First-principles data

r²SCAN gives HfZr3Ti3Ga in P3m1, no. 156 a density of states N(E) averaged over approximately EF ± 0.4 eV of 0.958 states/eV per atom.

HSE06 predicts that Zr4AlGe7 in C2 has a density of states N(E) averaged over approximately EF ± 0.4 eV of 0.185 states/eV per atom.

r²SCAN predicts that the O_P defect in Ti4N2PSb in P-6m2, no. 187 (1 in every 4 substituted) has a density of states N(E) averaged over approximately EF ± 0.4 eV of 0.539 states/eV per atom.

r²SCAN predicts that Co2Cu7Sn3 in P3m1 has a density of states N(E) averaged over approximately EF ± 0.4 eV of 0.371 states/eV per atom, a near-EF spin polarization of -33.77 % and a maximum site-projected spin moment of 1.406 μ_B.

PBEsol predicts that Na substituting for Sr in SrHgSn in Cmc21 (1 in 8) has a density of states N(E) averaged over approximately EF ± 0.4 eV of 0.186 states/eV per atom.

PBEsol gives the Mo_Nb defect in barium dysprosium niobate (Ba2DyNbO6) in Fm-3m, no. 225 (1 in every 4 substituted) (remark: doubtful: the cells may be in different spin or electronic states, so their differences needn't come from the stated change) a density of states N(E) averaged over approximately EF ± 0.4 eV of 0.529 states/eV per atom and a maximum site-projected spin moment of 4.817 μ_B.

LDA predicts that rutile tungsten dioxide in P4_2/mnm, no. 136 has a density of states N(E) averaged over approximately EF ± 0.4 eV of 0.304 states/eV per atom.

r²SCAN predicts that Co9AgCu2 in C2/m, no. 12 has a density of states N(E) averaged over approximately EF ± 0.4 eV of 0.785 states/eV per atom, a near-EF spin polarization of -66.41 % and a maximum site-projected spin moment of 2.012 μ_B.

AM05 gives the Nb_Sc defect (13-fold site) in Sc3CoAu2 in P4/mmm, no. 123 (1 in every 12 substituted) a density of states N(E) averaged over approximately EF ± 0.4 eV of 0.901 states/eV per atom and a maximum site-projected spin moment of 0.002 μ_B.

HSE06 predicts that the neutral Zr_i defect in ZrNiSi in Imm2, no. 44 (24 atoms per supercell) has a density of states N(E) averaged over approximately EF ± 0.4 eV of 0.379 states/eV per atom.

HSE06 predicts that Sn6N6TeS2 in P-31m, no. 162 has a density of states N(E) averaged over approximately EF ± 0.4 eV of 0.141 states/eV per atom, an elastic stiffness coefficient c11 of 228.7 GPa, an elastic stiffness coefficient c12 of 100.9 GPa, an elastic stiffness coefficient c13 of 85.27 GPa, an elastic stiffness coefficient c33 of 202.7 GPa and an elastic stiffness coefficient c44 of 16.36 GPa.

r²SCAN gives the neutral Vac_Pt defect (next to 7 Al and 1 Ni) in Pt3NiCuAl7 in Amm2, no. 38 (24 atoms per supercell) a density of states N(E) averaged over approximately EF ± 0.4 eV of 0.380 states/eV per atom.